Computed values

Formula & Symmetry & Method & Remark & Result \\
\hline
K₂CuCl₅ & Pnma & r2SCAN+rVV10 & - & volume of the unit cell 777.9 Å³; number of formula units Z 4; volume per atom 24.31 Å³ \\
ZnSnO₂ & P4mm & SevenNet-0+D3(BJ) (machine-learned potential) & doubtful: it relaxed to a cell whose proportions differ from the given one's by over 8% & cell volume V 60.58 Å³; number of formula units Z 1; volume per atom 15.14 Å³ \\
HgO & R3m & SevenNet-l3i5 (machine-learned potential) & - & conventional cell volume (hexagonal axes, 18 atoms) 326.9 Å³ \\
TaSiC2 & P3m1 & PBEsol & - & unit cell volume (Z = 2) 97.15 Å³; volume per atom 12.14 Å³ \\